{"formula": "RbZnPS4", "sg": "P21/m", "xc": "r2SCAN+rVV10", "principal component of the electric field gradient at the rubidium site [×10²¹ V/m²]": 1.29, "(Vxx − Vyy)/Vzz at the Rb site": 0.61, "Rb quadrupolar coupling constant CQ (absolute value) [MHz]": 4.17, "highest Rb NQR frequency [MHz]": 2.21, "principal component of the electric field gradient at the zinc site [×10²¹ V/m²]": -4.98, "(Vxx − Vyy)/Vzz at the Zn site": 0.54}
{"formula": "RhCu5Zn6", "sg": "Cmmm, no. 65", "xc": "r2SCAN", "interband contribution to ε2 at 3 eV": 10, "interband contribution to ε2 at 5 eV": 7.4}
{"formula": "SmScHgTl", "sg": "F-43m, no. 216", "case": "neutral vacancy on the Sm sublattice (V_Sm), Sm-rich", "xc": "r2SCAN", "unrelaxed E_form [eV]": 2.02, "net magnetic moment change without the 4f contribution [μ_B]": -2.1}
{"formula": "GeP4S7", "sg": "P-3m1, no. 164", "xc": "Meep, on r2SCAN with the gap of HSE06", "extinction ratio of the wire grid at 193 nm [dB]": 15.1, "transmission of the wire grid at 193 nm [%]": 29}
{"formula": "plutonium tetrachloride", "sg": "Cmmm, no. 65", "xc": "r2SCAN+rVV10", "atomic volume [A^3/atom]": 28.5}
{"formula": "CdCl2-type cobalt chloride", "sg": "R-3m, no. 166", "xc": "B3LYP", "remark": "it relaxed far from the starting structure", "site-resolved spin magnetic moment of Co [μ_B]": 2.66, "measured": "ordered moment 3.1 μB (rhombohedral, for Co, neutron diffraction)"}
{"formula": "ordered Sc0.1In0.3Ga0.2Al0.4N", "sg": "C2, no. 5", "xc": "r2SCAN", "formation energy referenced to the I-4m2 phases of In2GaAl2N5 and Sc2GaAl2N5 [meV atom⁻¹]": -3.484}
{"formula": "ordered Cd0.5Hg0.5Se0.75Te0.25", "sg": "R3m, no. 160", "xc": "PBEsol", "enthalpy of formation [eV atom⁻¹]": -0.35}
{"formula": "MgSn2O3", "sg": "C2/m, no. 12", "xc": "PET-MAD-S 1.6+D3(BJ) (machine-learned potential)", "atomic volume [A^3/atom]": 16.6}
{"formula": "TlBa2NbO6", "sg": "I4/m", "xc": "r2SCAN", "centroid of the Tl-projected phonon DOS [cm⁻¹]": 125, "centroid of the Ba-projected phonon DOS [cm⁻¹]": 95, "centroid of the Nb-projected phonon DOS [cm⁻¹]": 249, "centroid of the O-projected phonon DOS [cm⁻¹]": 346}
{"formula": "amorphous Sb57Se30Te13", "xc": "r2SCAN with HSE06's shift", "remark": "a learned potential made the glass", "n at 1550 nm": 4.767}
{"formula": "In4BiTe3", "sg": "I4/mmm, no. 139", "xc": "PET-MAD-S 1.6 (machine-learned potential)", "elastic constant C44 [GPa]": 16.15, "Poisson's ratio (Hill)": 0.309, "vL (polycrystal) [km s⁻¹]": 3.199, "polycrystalline transverse sound velocity [km s⁻¹]": 1.680, "Debye temperature (elastic) [K]": 179.6}
{"formula": "Sr5Sb3", "sg": "P6_3/mcm, no. 193", "xc": "r2SCAN+rVV10", "closest Sr–Sb contact distance [Å]": 3.26}
{"formula": "B19 ZrPd", "xc": "r2SCAN", "interband contribution to ε2 at 3 eV": 9.9, "interband contribution to ε2 at 5 eV": 11}
{"formula": "C12H9EuN2O8", "sg": "Cc", "xc": "r2SCAN+rVV10", "opposite-spin valence band edge below the VBM [eV]": 0.01, "CBM offset between the two spin channels [eV]": 2.40}
{"formula": "La6SiAs2S3", "sg": "C2/m, no. 12", "xc": "r2SCAN+rVV10", "Drude plasma energy ħΩ_p [eV]": 3.49, "rms electron group velocity at EF [×10⁵ m/s]": 6.38, "bulk resistivity × electron mean free path [×10⁻¹⁶ Ω m²]": 26.8, "lowest free-carrier plasma energy [eV]": 3.40, "maximum plasma energy ħω_p [eV]": 3.58, "ρλ product along the best axis [×10⁻¹⁶ Ω m²]": 26.1}
{"formula": "BaBiO(BO3)", "sg": "C2/m, no. 12", "xc": "r2SCAN", "Ba RMS displacement per axis at 298 K [Å]": 0.099, "Bi RMS displacement per axis at 298 K [Å]": 0.095, "B RMS displacement per axis at 298 K [Å]": 0.097, "O RMS displacement per axis at 298 K [Å]": 0.117}
{"formula": "ZnSnF6 (01-12) (R-3)/Ho2O3 (100) (Ia-3) heterojunction", "xc": "r2SCAN+rVV10 with HSE06 band edges", "remark": "4f levels left out", "hole barrier from ZnSnF6 into Ho2O3 [eV]": -3.48, "electron barrier from Ho2O3 into ZnSnF6 [eV]": -2.69}
{"formula": "karelianite (vanadium sesquioxide)", "case": "-2% biaxial strain in the (10-10) plane", "xc": "PBEsol", "density of states within about 0.2 eV of the Fermi energy [states/eV per atom]": 0.360, "degree of spin polarisation around EF [%]": 37.79, "largest atomic spin magnetic moment [μ_B]": 0.843, "strain energy per atom [meV atom⁻¹]": 9.578, "mean in-plane stress σ∥ (positive = tensile) [GPa]": -7.700, "measured": "unstrained V2O3 (R-3c): ordered moment 1.2 μB (for V)"}
{"formula": "HfTiVTe6", "sg": "P3m1, no. 156", "case": "+1.6% biaxial strain in the (0001) plane, other dimensions held", "xc": "HSE06+D3(BJ)", "calculated bandgap energy [eV]": 0.00}
{"formula": "Tl3MnSn2Te6", "sg": "C2/m, no. 12", "xc": "r2SCAN+rVV10", "DOS(EF) [per eV per atom]": 0.51}
{"formula": "Ce2Cu2Cd", "sg": "C2/m, no. 12", "xc": "r2SCAN", "cadmium 4d occupation number per atom": 9.9, "DOS-weighted average of E − EF over occupied Cd 4d states [eV]": -8.87}
{"formula": "BaCu4Si2", "sg": "Cmmm, no. 65", "xc": "r2SCAN", "mean Ba Bader volume [Å^3]": 26.1, "mean Cu Bader volume [Å^3]": 14.3, "mean Si Bader volume [Å^3]": 21.0}
{"formula": "Dy5Ni2Sb", "sg": "I4/mcm, no. 140", "xc": "r2SCAN+rVV10", "elongation of the Wulff polyhedron": 1, "flatness of the Wulff polyhedron": 1.12, "area fraction of the dominant facet family in the Wulff shape [%]": 20.2, "average surface energy γ_avg of the Wulff particle [J/m²]": 1.27, "energy of formation for a particle 5 nanometres in size [eV atom⁻¹]": -0.368, "sphericity (Wulff construction)": 0.97}
{"formula": "Ca2NI", "sg": "P63/mmc", "xc": "r2SCAN", "ωLO,max [cm⁻¹]": 468}
{"formula": "ordered Cs1.5Rb0.5AuP", "sg": "Pm, no. 6", "xc": "r2SCAN+rVV10", "C44 [GPa]": 10.8, "C55 [GPa]": 15.2, "C66 [GPa]": 9.0, "C15 [GPa]": -5.0, "C25 [GPa]": 6.8, "C35 [GPa]": 0.3}
{"formula": "ordered Ba0.5Ca0.5PdAl2", "sg": "Amm2, no. 38", "xc": "r2SCAN", "G-modulus [GPa]": 31.9, "Young's modulus E [GPa]": 80.2, "negative ratio of transverse to axial strain": 0.26, "mass density [g/cm^3]": 4.56, "bulk modulus of elasticity [GPa]": 50.6, "Ranganathan–Ostoja-Starzewski anisotropy index": 0.90}
{"formula": "ordered Sc0.5Al0.5N", "sg": "P4/nmm, no. 129", "xc": "r2SCAN", "remark": "without LO-TO splitting", "highest-frequency Γ mode without LO–TO splitting [cm⁻¹]": 803}
{"formula": "Pd8SiSb2", "sg": "C2/m", "xc": "r2SCAN", "σ_abs/V for a small spherical nanoparticle in water at λ = 400–700 nm [μm²/μm³]": 21, "σ_abs/V for a small spherical nanoparticle in water at λ = 700–1350 nm [μm²/μm³]": 4.9}
{"formula": "ordered ScSe0.25S0.75", "sg": "Cmmm, no. 65", "xc": "r2SCAN", "maximum phonon energy [meV]": 47}
{"formula": "Sc2ZrC2", "sg": "P-3m1, no. 164", "xc": "r2SCAN", "mass density [g/cm^3]": 4.26, "atomisation energy per atom [eV atom⁻¹]": 6.56, "density of states at the Fermi level [per eV per atom]": 0.253}
{"formula": "La2Ag2In3", "sg": "Cmcm", "xc": "r2SCAN", "PDOS(EF) of lanthanum 5d orbitals per eV per atom of La": 1.18, "PDOS(EF) of lanthanum 4f orbitals per eV per atom of La": 0.11, "PDOS(EF) of silver 4d orbitals per eV per atom of Ag": 0.12, "PDOS(EF) of indium 5s orbitals per eV per atom of In": 0.033, "PDOS(EF) of indium 5p orbitals per eV per atom of In": 0.95}